[r2SCAN+rVV10] Br5I2Rb2 [#1]: energy above hull = 36 meV/atom, cohesive energy = 2.27 eV/atom, density = 3.98 g/cm³, formation energy with spin-orbit coupling = -0.936 eV/atom
[r2SCAN+rVV10] HgCl2·H2O [#36]: electron density of states mass = 0.48 m_e, effective density of conduction states at 300 K = 8.5e+18 per cm³, distance to the next conduction band = 1.25 eV, hole mass = 2.4 m_e, hole density of states mass = 3.9 m_e, effective density of valence states at 300 K = 1.9e+20 per cm³
[DD-RSH-CAM] CClSb [I4mm]: calculated band gap = 4.58 eV
[DFT-r2SCAN] FeRh2Zn [#225]: mean Bader charge (Fe) = 0.73 e, mean Bader charge (Rh) = -0.57 e, mean Bader charge (Zn) = 0.41 e